Simulation summary

formula, space group, functional, result
ordered In0.5Al0.5Se, No. 15, r2SCAN+rVV10, dNN(Al–Se) 2.40 Å; dNN(In–Se) 3.09 Å
Rb2MoI2Br4, No. 12, r2SCAN+U+rVV10, dNN(Mo–Br) 2.54 Å; dNN(Mo–I) 2.81 Å; dNN(Rb–I) 3.68 Å
TaVF6, No. 166, r2SCAN+U, dNN(Ta–F) 1.98 Å; dNN(V–F) 2.07 Å
La2Pd2Al, No. 15, DFT (r2SCAN), dNN(Pd–Al) 2.68 Å; dNN(La–Pd) 3.03 Å